Calculations on Sm4CoAl [F-43m] with r²SCAN yield a crystal density of 7.38 g cm⁻³ and a D(EF) of 0.70 per eV per atom.
Calculations on NaBaSb [P4/nmm] with r²SCAN yield a crystal density of 4.388 g cm⁻³, an average nearest-neighbor distance ⟨dNN⟩ of 3.336 Å, an a of 5.042 Å, a c-axis lattice parameter of 8.398 Å and a ⟨dNN⟩ (Sb site, 9-fold coordination) of 3.455 Å.
With r²SCAN+rVV10, we obtain for SrAs2O6 [P-31m] a crystal density of 4.99 g cm⁻³, a ΔE vs. competing phases of -97 meV per atom and a cohesion energy of 4.79 eV per atom.
With r²SCAN+rVV10, we obtain for amorphous Zn41Sn32Ga27 oxide (remark: a learned potential made the glass) a volumetric mass density of 5.88 g cm⁻³.
Calculations on tetragonal ThBiTe [No. 129] with r²SCAN+rVV10 yield a crystal density of 10.13 g cm⁻³, a ΔE vs. competing phases of -32 meV per atom, a cohesion energy of 4.89 eV per atom and a D(EF) of 0.48 per eV per atom.
Calculations on tetragonal Rh₂TaMg [No. 139] with r²SCAN yield a crystal density of 11.22 g cm⁻³, a ΔE vs. competing phases of 10 meV per atom, a cohesion energy of 5.75 eV per atom and a D(EF) of 0.33 per eV per atom.
Calculations on monoclinic Sc₃SiSe₂ [No. 15] with r²SCAN yield a crystal density of 4.33 g cm⁻³, a ΔE vs. competing phases of -4 meV per atom, a cohesion energy of 5.18 eV per atom and a D(EF) of 0.32 per eV per atom.
With r²SCAN+rVV10, we obtain for Sc3ZrO6 [Ia-3] a crystal density of 4.39 g cm⁻³, a ΔE vs. competing phases of 72 meV per atom and a cohesion energy of 7.30 eV per atom.
With r²SCAN, we obtain for tetragonal Zn₁₁Nd [No. 141] a crystal density of 7.71 g cm⁻³, a ΔE vs. competing phases of -5 meV per atom and a D(EF) of 0.22 per eV per atom.
Calculations on monoclinic SnW₂Hf [No. 11] with GGA-PBEsol yield a crystal density of 15.06 g cm⁻³, an average nearest-neighbor distance ⟨dNN⟩ of 2.758 Å, an a of 4.527 Å, a b lattice parameter of 3.333 Å, a c-axis lattice parameter of 9.971 Å and a lattice angle β of the conventional cell of 103.0 degrees.
With r²SCAN, we obtain for SrZrAs2 [P63/mmc] a crystal density of 5.458 g cm⁻³, an average nearest-neighbor distance ⟨dNN⟩ of 2.853 Å, an a of 4.035 Å, a c-axis lattice parameter of 14.18 Å and an average nearest-neighbor distance around Sr (CN = 6) of 3.101 Å.
With r²SCAN+rVV10, we obtain for orthorhombic ZrCuKS₃ [No. 63] a crystal density of 3.80 g cm⁻³, a ΔE vs. competing phases of -72 meV per atom and a cohesion energy of 4.87 eV per atom.
When Mo3Ce2O12 (tetragonal, I41/a) is measured, the density is 4.83 g/cm³ (298 K). Calculations on monoclinic Mo₃Ce₂O₁₂ [No. 15] with r²SCAN yield a crystal density of 5.00 g cm⁻³, a ΔE vs. competing phases of -16 meV per atom and a cohesion energy of 6.17 eV per atom.
With a learned potential, we obtain for non-crystalline silicon aluminum tantalum oxide (Al/(Si+Al+Ta) = 0.21, Ta/(Si+Al+Ta) = 0.2) a density (d) of 3.279 g cm⁻³, an atomic number density of 65.499 atoms/nm³ and a mean cationic coordination number of 4.225.
With r²SCAN, we obtain for monoclinic Ga₃ZnMg [No. 11] a crystal density of 5.57 g cm⁻³.
With r²SCAN, we obtain for monoclinic SrGePN₃ [No. 4] a crystal density of 4.49 g cm⁻³, a ΔE vs. competing phases of 68 meV per atom and a cohesion energy of 4.72 eV per atom.